compound	symmetry	system	functional	Sn Mössbauer isomer shift with respect to CaSnO3 or SnO2 [mm/s]	quadrupole splitting ΔEQ of Sn [mm/s]	Sn-site Vzz [×10²¹ V/m²]	asymmetry parameter η of the Sn EFG tensor
MgAg2Sn	P4/mmm	119Sn Mössbauer spectrum	r2SCAN	2.42	1.03	-12.4	0.00